| Crystal | Symmetry | Method | K0 [GPa] |
|---|---|---|---|
| ScHf3N | Pmn2_1 | GGA-PBEsol | 123 |